HfVO₃ [R3c, #161], temperature: 300, mass of: Hf, mass: 51.0 | Boltzmann equation in r²SCAN+U, with Hf's mass set to 51 (remark: without scattering by spins) | directionally averaged κL at 300 K from the r2SCAN+U phonon BTE with one element's mass altered 22.08 W/(m K) | phonon thermal conductivity κph in the best heat-conducting direction at 300 K with the mass of one atomic species altered (Boltzmann transport, r2SCAN with a Hubbard U correction) 25.18 W/(m K) | r2SCAN+U BTE phonon thermal conductivity κph in the direction of poorest heat conduction at 300 K, with one element's atomic mass changed 20.53 W/(m K) | κL,max/κL,min at 300 K with the mass of one element modified (r²SCAN+U, BTE) 1.23 | r2SCAN+U BTE mean phonon thermal conductivity κph at 300 K with no isotope disorder and the mass of one element substituted 22.12 W/(m K) | κL along a at 300 K (r2SCAN+U BTE, one element's mass changed) 20.53 W/(m K)
Mg₃CrN₃ [Cmcm, #63] | r²SCAN shifted to the HSE06 gap | long-wavelength refractive index 2.90 | high-frequency dielectric constant 8.43 | refractive index at a wavelength of 589 nm 3.96 | long-wavelength birefringence 0.968 | Δn at 589 nm 3.199 | direct absorption onset at α = 1 μm⁻¹ 1.60 eV